Computed values

crystal  symmetry  system  measured  theory  result
BaY2ZnO5  Pnma  -  -  DFT-r2SCAN  elastic modulus c44 56.9 GPa; elastic modulus c55 90.6 GPa; elastic modulus c66 39.7 GPa
PuNi2Si2  I4/mmm, #139  -  -  DFT-r2SCAN  electron occupation of the 6d subshell per plutonium atom 2.8; centroid of the occupied Pu 6d PDOS (EF = 0) -3.53 eV; electron occupation of the 5f subshell per plutonium atom 5.3; centroid of the occupied Pu 5f PDOS (EF = 0) -1.04 eV; electron occupation of the 3d subshell per nickel atom 8.8; centroid of the occupied Ni 3d PDOS (EF = 0) -2.37 eV
Cd3ZnTe4  P-43m, #215  Li(Cd), Δμ at the growth limit of lowest defect ΔHf  -  r2SCAN+rVV10 with HSE06 band edges  midgap formation energy 0.11 eV
film of tetragonal NbPd3(001) on CsCl-type HoHg(100)  -  -  -  r2SCAN+rVV10  W_sep 3.66 J m-2; shortest interatomic distance across the interface 2.56 Å; contact potential difference 0.98 eV
tysonite lanthanum fluoride  P-3c1, #165  -  shear modulus 46 GPa, Young's modulus 120 GPa, Poisson's ratio 0.32, density 5.94 g/cm³ (given as specific gravity), bulk modulus 104.9 GPa (tysonite)  DFT-r2SCAN  shear modulus μ 44.2 GPa; Young's modulus (Y) 117 GPa; Poisson coefficient 0.33; density 5.94 g/cm^3; B 113 GPa; universal anisotropy index A^U 0.56
Y3Rh2AgIn3  P-62m, #189  -  -  DFT-r2SCAN  bulk resistivity at room temperature 33.0 μΩ cm
Re3CoOs  Pmma, #51  -  -  DFT-r2SCAN  density 19.51 g/cm^3; cohesive energy 7.10 eV atom⁻¹; D(EF) 0.56 per eV per atom
SrMg2Pt  Cmcm, #63  -  -  PBEsol+SOC  λep 0.25; relative contribution of the three lowest phonon branches to λ 27 %; superconducting critical temperature Tc 0.00 K; Tc^aniso 0.00 K; electronic heat capacity coefficient renormalised by electron-phonon coupling 6.1 mJ/(K² mol of formula units); DOS at EF summed over both spin channels 0.52 per eV per atom
K2LiAsO4  P21, #4  -  -  DFT-r2SCAN  K0 42 GPa
Zn3Sn2O7  Cmc21  (110) surface  -  DFT-r2SCAN  surface energy σ 1.48 J m-2
In3B3N4P2  P3m1, #156  -  -  r2SCAN+rVV10  E_form 0.02 eV atom⁻¹
AuIn2(111)–monolayer PbI2 interface  -  -  -  r2SCAN+rVV10  ideal work of separation (unrelaxed) 0.294 J m-2; equilibrium interlayer distance deq 2.899 Å; work function Φ of the contact 4.230 eV; E_vac(with sheet) − E_vac(without sheet) -0.117 eV